Calculated properties

Al3MgPd4Sr2 (P-4m2) by r²SCAN => Drude plasma energy ħΩ_p 4.88 eV, √⟨v_F²⟩ 6.58 ×10⁵ m/s, interconnect figure of merit ρλ 14.2 ×10⁻¹⁶ Ω m², minimum plasma frequency 4.10 eV, maximum Drude plasma frequency 5.23 eV, ρ × λ (best axis) 11.9 ×10⁻¹⁶ Ω m²
GaZn2 (I4/mmm) by r²SCAN => Drude plasma energy ħΩ_p 9.45 eV, √⟨v_F²⟩ 15.7 ×10⁵ m/s, interconnect figure of merit ρλ 9.00 ×10⁻¹⁶ Ω m², minimum plasma frequency 6.12 eV, maximum Drude plasma frequency 10.74 eV, ρ × λ (best axis) 7.03 ×10⁻¹⁶ Ω m²
Cu3Pd4Sn (P4/mmm) by r²SCAN => Drude plasma energy ħΩ_p 5.54 eV, √⟨v_F²⟩ 7.87 ×10⁵ m/s, interconnect figure of merit ρλ 13.1 ×10⁻¹⁶ Ω m², minimum plasma frequency 5.38 eV, maximum Drude plasma frequency 5.62 eV, ρ × λ (best axis) 12.4 ×10⁻¹⁶ Ω m²
C4Sc2Ta3 (C2/m) by r²SCAN => Drude plasma energy ħΩ_p 3.61 eV, √⟨v_F²⟩ 4.47 ×10⁵ m/s, interconnect figure of merit ρλ 18.1 ×10⁻¹⁶ Ω m², minimum plasma frequency 2.93 eV, maximum Drude plasma frequency 4.10 eV, ρ × λ (best axis) 14.6 ×10⁻¹⁶ Ω m²
ScPd2Zn (Fm-3m) by r²SCAN => Drude plasma energy ħΩ_p 6.71 eV, √⟨v_F²⟩ 6.98 ×10⁵ m/s, interconnect figure of merit ρλ 7.88 ×10⁻¹⁶ Ω m²
CoPd2Ag (R-3m) by r²SCAN => Drude plasma energy ħΩ_p 6.36 eV, √⟨v_F²⟩ 5.35 ×10⁵ m/s, interconnect figure of merit ρλ 8.08 ×10⁻¹⁶ Ω m², minimum plasma frequency 5.52 eV, maximum Drude plasma frequency 6.75 eV, ρ × λ (best axis) 6.68 ×10⁻¹⁶ Ω m²
Ir2Sn3 (P63/mmc) by r²SCAN => Drude plasma energy ħΩ_p 5.20 eV, √⟨v_F²⟩ 8.26 ×10⁵ m/s, interconnect figure of merit ρλ 15.4 ×10⁻¹⁶ Ω m², minimum plasma frequency 3.30 eV, maximum Drude plasma frequency 5.92 eV, ρ × λ (best axis) 11.9 ×10⁻¹⁶ Ω m²
B4NiRh4Y2 (Fmmm) by r²SCAN => Drude plasma energy ħΩ_p 3.24 eV, √⟨v_F²⟩ 3.77 ×10⁵ m/s, interconnect figure of merit ρλ 18.9 ×10⁻¹⁶ Ω m², minimum plasma frequency 2.71 eV, maximum Drude plasma frequency 3.67 eV, ρ × λ (best axis) 15.6 ×10⁻¹⁶ Ω m²
MoNi2Pd (P4/mmm) by r²SCAN => Drude plasma energy ħΩ_p 5.71 eV, √⟨v_F²⟩ 4.04 ×10⁵ m/s, interconnect figure of merit ρλ 6.87 ×10⁻¹⁶ Ω m², minimum plasma frequency 4.81 eV, maximum Drude plasma frequency 6.10 eV, ρ × λ (best axis) 6.07 ×10⁻¹⁶ Ω m²
As2SbZr5 (I4/mcm) by r²SCAN => Drude plasma energy ħΩ_p 2.09 eV, √⟨v_F²⟩ 2.92 ×10⁵ m/s, interconnect figure of merit ρλ 35.7 ×10⁻¹⁶ Ω m², minimum plasma frequency 1.88 eV, maximum Drude plasma frequency 2.45 eV, ρ × λ (best axis) 26.6 ×10⁻¹⁶ Ω m²
Ge4Ir3La2Sc (P-4m2) by r²SCAN => Drude plasma energy ħΩ_p 4.11 eV, √⟨v_F²⟩ 4.78 ×10⁵ m/s, interconnect figure of merit ρλ 14.8 ×10⁻¹⁶ Ω m², minimum plasma frequency 2.32 eV, maximum Drude plasma frequency 4.75 eV, ρ × λ (best axis) 11.4 ×10⁻¹⁶ Ω m²
MnRbS3Th (Cmcm) by r2SCAN+rVV10 => Drude plasma energy ħΩ_p 1.23 eV, √⟨v_F²⟩ 2.77 ×10⁵ m/s, interconnect figure of merit ρλ 101 ×10⁻¹⁶ Ω m², minimum plasma frequency 0.25 eV, maximum Drude plasma frequency 1.90 eV, ρ × λ (best axis) 48.0 ×10⁻¹⁶ Ω m²
ZrRhGe (Pnma) by r²SCAN => Drude plasma energy ħΩ_p 2.94 eV, √⟨v_F²⟩ 3.03 ×10⁵ m/s, interconnect figure of merit ρλ 17.9 ×10⁻¹⁶ Ω m², minimum plasma frequency 2.54 eV, maximum Drude plasma frequency 3.29 eV, ρ × λ (best axis) 15.3 ×10⁻¹⁶ Ω m²
Ga2GePt8 (C2/m) by r²SCAN => Drude plasma energy ħΩ_p 3.54 eV, √⟨v_F²⟩ 4.23 ×10⁵ m/s, interconnect figure of merit ρλ 18.2 ×10⁻¹⁶ Ω m², minimum plasma frequency 2.79 eV, maximum Drude plasma frequency 3.94 eV, ρ × λ (best axis) 15.3 ×10⁻¹⁶ Ω m²
Nb3Ni3Rh2 (Pmmm) by r²SCAN => Drude plasma energy ħΩ_p 4.22 eV, √⟨v_F²⟩ 3.39 ×10⁵ m/s, interconnect figure of merit ρλ 10.6 ×10⁻¹⁶ Ω m², minimum plasma frequency 3.80 eV, maximum Drude plasma frequency 4.66 eV, ρ × λ (best axis) 8.61 ×10⁻¹⁶ Ω m²
CaMgAg4Ga2 (R-3m) by r²SCAN => Drude plasma energy ħΩ_p 6.27 eV, √⟨v_F²⟩ 9.46 ×10⁵ m/s, interconnect figure of merit ρλ 12.4 ×10⁻¹⁶ Ω m², minimum plasma frequency 5.35 eV, maximum Drude plasma frequency 6.68 eV, ρ × λ (best axis) 10.9 ×10⁻¹⁶ Ω m²
Ba3Ge2Zn3 (Cmcm) by r²SCAN => Drude plasma energy ħΩ_p 1.76 eV, √⟨v_F²⟩ 2.69 ×10⁵ m/s, interconnect figure of merit ρλ 46.2 ×10⁻¹⁶ Ω m², minimum plasma frequency 1.30 eV, maximum Drude plasma frequency 2.09 eV, ρ × λ (best axis) 33.3 ×10⁻¹⁶ Ω m²
AuLa2Zn (Pmma) by r²SCAN => Drude plasma energy ħΩ_p 3.97 eV, √⟨v_F²⟩ 4.64 ×10⁵ m/s, interconnect figure of merit ρλ 16.3 ×10⁻¹⁶ Ω m², minimum plasma frequency 3.79 eV, maximum Drude plasma frequency 4.08 eV, ρ × λ (best axis) 15.0 ×10⁻¹⁶ Ω m²
Y2Al3Ge (Pmm2) by r²SCAN => Drude plasma energy ħΩ_p 3.64 eV, √⟨v_F²⟩ 5.54 ×10⁵ m/s, interconnect figure of merit ρλ 22.0 ×10⁻¹⁶ Ω m², minimum plasma frequency 3.01 eV, maximum Drude plasma frequency 3.99 eV, ρ × λ (best axis) 18.9 ×10⁻¹⁶ Ω m²
FeNdSi (P4/nmm) by r²SCAN => Drude plasma energy ħΩ_p 1.94 eV, √⟨v_F²⟩ 2.07 ×10⁵ m/s, interconnect figure of merit ρλ 31.0 ×10⁻¹⁶ Ω m², minimum plasma frequency 1.78 eV, maximum Drude plasma frequency 2.21 eV, ρ × λ (best axis) 25.0 ×10⁻¹⁶ Ω m²
Ba5BiIn2 (I4/mcm) by r²SCAN => Drude plasma energy ħΩ_p 1.68 eV, √⟨v_F²⟩ 3.07 ×10⁵ m/s, interconnect figure of merit ρλ 57.1 ×10⁻¹⁶ Ω m², minimum plasma frequency 1.12 eV, maximum Drude plasma frequency 1.89 eV, ρ × λ (best axis) 44.6 ×10⁻¹⁶ Ω m²
Ga6Pd (Cmcm) by r²SCAN => Drude plasma energy ħΩ_p 5.86 eV, √⟨v_F²⟩ 8.93 ×10⁵ m/s, interconnect figure of merit ρλ 13.5 ×10⁻¹⁶ Ω m², minimum plasma frequency 4.87 eV, maximum Drude plasma frequency 6.66 eV, ρ × λ (best axis) 11.2 ×10⁻¹⁶ Ω m²
LaMg2PtSn (I4mm) by r²SCAN => Drude plasma energy ħΩ_p 4.33 eV, √⟨v_F²⟩ 6.49 ×10⁵ m/s, interconnect figure of merit ρλ 17.9 ×10⁻¹⁶ Ω m², minimum plasma frequency 4.04 eV, maximum Drude plasma frequency 4.86 eV, ρ × λ (best axis) 16.6 ×10⁻¹⁶ Ω m²
Ga2MgSc (Cmcm) by r²SCAN => Drude plasma energy ħΩ_p 4.24 eV, √⟨v_F²⟩ 5.84 ×10⁵ m/s, interconnect figure of merit ρλ 16.9 ×10⁻¹⁶ Ω m², minimum plasma frequency 4.03 eV, maximum Drude plasma frequency 4.50 eV, ρ × λ (best axis) 14.3 ×10⁻¹⁶ Ω m²